Calculated properties

TbZn (100) [Pm3̄m] on top of HfO₂ (001) [P4₂/nmc] | r²SCAN+rVV10 (remark: this method failed a lab check: work of separation) | work of separation 2.75 J/m²